Calculations on LaScAu2O6 in P2/m with PBEsol yield a cell volume of 142.4 Å³, a number of formula units Z of 1 and a volume per atom of 14.24 Å³.
With r2SCAN, we obtain for tetragonal Y2PtCu3Al4 in P-4m2, No. 115 a conventional cell volume (Z = 1) of 173.5 Å³.
Calculations on Ni3Al2 in P4/mmm with PBEsol yield a cell volume of 114.4 Å³ and a number of atoms in the cell of 10.
With r2SCAN+rVV10, we obtain for monoclinic Dy3NTe3 in P2_1/c, No. 14 a unit cell volume (28 atoms) of 782.9 Å³.
With r2SCAN, we obtain for face-centered cubic Au a conventional cell volume (4 atoms) of 70.27 Å³.
With CHGNet 0.3.0 (machine-learned potential), we obtain for tetragonal Pt2CoRu5Al8 in I4/mmm, No. 139 a volume of the unit cell of 434.4 Å³ and a number of formula units Z of 2.
Calculations on hexagonal LaSiO3F in P-62c, No. 190 with r2SCAN yield a cell volume V of 474.1 Å³ and a number of atoms in the cell of 36.
Calculations on Sn3S4Te2 in P-3m1 with rev-vdW-DF2 yield a volume of the unit cell (9 atoms) of 232.4 Å³.